First-principles data

r²SCAN + spin-orbit coupling run on SrAgZn2F8 in I-4 finished: spin magnetisation = 0.07 T